(NH3OH)2TiF6·2H2O (P21/c) / r²SCAN+U+rVV10 / elastic tensor component C44: 11.0 GPa / elastic tensor component C55: 8.3 GPa / elastic tensor component C66: 13.1 GPa / elastic tensor component C15: -7.2 GPa / elastic tensor component C25: -2.7 GPa / elastic tensor component C35: -6.3 GPa
Hf4Al3 (P6/mmm) / r²SCAN / elastic tensor component C11: 271 GPa / elastic tensor component C12: 49.5 GPa / elastic tensor component C13: 58.5 GPa / elastic tensor component C33: 231 GPa / elastic tensor component C44: 91.2 GPa
CaYNi2Ge4 (Amm2) / r²SCAN / elastic tensor component C11: 169 GPa / elastic tensor component C12: 46.4 GPa / elastic tensor component C13: 91.3 GPa / elastic tensor component C22: 142 GPa / elastic tensor component C23: 65.6 GPa / elastic tensor component C33: 164 GPa
Ba3Ag2Sn2 (C2/m) / r²SCAN / elastic tensor component C11: 49.1 GPa / elastic tensor component C12: 24.7 GPa / elastic tensor component C13: 19.4 GPa / elastic tensor component C22: 44.9 GPa / elastic tensor component C23: 23.7 GPa / elastic tensor component C33: 53.7 GPa
MgMn2Te4 (Fd-3m) / r²SCAN+rVV10 / elastic tensor component C11: 53.2 GPa / elastic tensor component C12: 44.7 GPa / elastic tensor component C44: 17.8 GPa
Sc4HfN5 (Immm) / r²SCAN / elastic tensor component C11: 467 GPa / elastic tensor component C12: 110 GPa / elastic tensor component C13: 99.5 GPa / elastic tensor component C22: 472 GPa / elastic tensor component C23: 111 GPa / elastic tensor component C33: 458 GPa
Ag2Te2S5 (Ima2) / r²SCAN+rVV10 / elastic tensor component C11: 56.8 GPa / elastic tensor component C12: 37.5 GPa / elastic tensor component C13: 14.3 GPa / elastic tensor component C22: 61.0 GPa / elastic tensor component C23: 17.7 GPa / elastic tensor component C33: 32.9 GPa
NiNb2O6 (P-1) / r²SCAN+U / elastic tensor component C44: 55.9 GPa / elastic tensor component C55: 56.4 GPa / elastic tensor component C66: 55.6 GPa / elastic tensor component C14: 6.0 GPa / elastic tensor component C15: -3.5 GPa / elastic tensor component C16: 1.4 GPa
TaMo4 (I4/mmm) / r²SCAN / elastic tensor component C11: 476 GPa / elastic tensor component C12: 154 GPa / elastic tensor component C13: 157 GPa / elastic tensor component C33: 461 GPa / elastic tensor component C44: 103 GPa / elastic tensor component C66: 101 GPa
ilmenite-type ZnSnO3 (R-3) / r²SCAN / elastic tensor component C15: -17.0 GPa
La2ZnScS5 (Cmc21) / r²SCAN / elastic tensor component C44: 30.2 GPa / elastic tensor component C55: 60.5 GPa / elastic tensor component C66: 43.5 GPa
Mg2RhAu (P4/mmm) / r²SCAN / elastic tensor component C11: 187 GPa / elastic tensor component C12: 66.2 GPa / elastic tensor component C13: 96.4 GPa / elastic tensor component C33: 140 GPa / elastic tensor component C44: 78.1 GPa / elastic tensor component C66: 59.7 GPa
YScAg6 (C2/m) / r²SCAN / elastic tensor component C46: 6.8 GPa
Sc10Ga3Ge3 (P-62m) / r²SCAN / elastic tensor component C11: 196 GPa / elastic tensor component C12: 42.1 GPa / elastic tensor component C13: 36.6 GPa / elastic tensor component C33: 137 GPa / elastic tensor component C44: 60.2 GPa
FeVSe2 (P-4m2) / r²SCAN+rVV10 / elastic tensor component C11: 68.1 GPa / elastic tensor component C12: 41.1 GPa / elastic tensor component C13: 11.6 GPa / elastic tensor component C33: 34.0 GPa / elastic tensor component C44: 12.9 GPa / elastic tensor component C66: 53.0 GPa
YRh6Ga5 (Cmmm) / r²SCAN / elastic tensor component C11: 269 GPa / elastic tensor component C12: 121 GPa / elastic tensor component C13: 177 GPa / elastic tensor component C22: 275 GPa / elastic tensor component C23: 167 GPa / elastic tensor component C33: 194 GPa
C10H14Cd2Cl4CuN4O8 (P-1) / r²SCAN+rVV10 / elastic tensor component C11: 42.7 GPa / elastic tensor component C12: 21.9 GPa / elastic tensor component C13: 22.2 GPa / elastic tensor component C22: 32.0 GPa / elastic tensor component C23: 18.5 GPa / elastic tensor component C33: 28.3 GPa
BaLaGa3O7 (Cmm2) / r²SCAN / elastic tensor component C44: 30.3 GPa / elastic tensor component C55: 45.8 GPa / elastic tensor component C66: 44.1 GPa
HfTa2Mn3 (P4/mmm) / r²SCAN / elastic tensor component C11: 427 GPa / elastic tensor component C12: 116 GPa / elastic tensor component C13: 115 GPa / elastic tensor component C33: 420 GPa / elastic tensor component C44: 77.7 GPa / elastic tensor component C66: 80.4 GPa
YAlS3 (R-3) / r²SCAN / elastic tensor component C11: 140 GPa / elastic tensor component C12: 73.0 GPa / elastic tensor component C13: 57.0 GPa / elastic tensor component C33: 136 GPa / elastic tensor component C44: 43.7 GPa / elastic tensor component C14: -1.2 GPa
ErMoO4Br (P-1) / r²SCAN / elastic tensor component C44: 15.5 GPa / elastic tensor component C55: 29.0 GPa / elastic tensor component C66: 18.3 GPa / elastic tensor component C14: -2.1 GPa / elastic tensor component C15: 6.2 GPa / elastic tensor component C16: 6.0 GPa
Cu3Ga3Te4Se2 (C2) / r²SCAN+rVV10 / elastic tensor component C44: 39.9 GPa / elastic tensor component C55: 37.1 GPa / elastic tensor component C66: 39.8 GPa / elastic tensor component C15: -6.5 GPa / elastic tensor component C25: 0.4 GPa / elastic tensor component C35: 5.8 GPa
Zr2Se2S (C2/m) / r²SCAN / elastic tensor component C46: 18.7 GPa
La3Au3Bi4 (I-43d) / r²SCAN+rVV10 and r²SCAN / elastic tensor component C11: 122 GPa / elastic tensor component C12: 51.0 GPa / elastic tensor component C44: 41.0 GPa